DFT results

Crystal, Symmetry, Method, Result
tetragonal PtNb, P4/nmm, HSEsol, lowest optical phonon frequency at Γ (imaginary shown as negative) 75.11 cm^-1
TaC(100) on a SrO2(001) substrate, -, r2SCAN+rVV10, shortest distance across the interface 1.77 Å; interfacial dipole shift -0.775 eV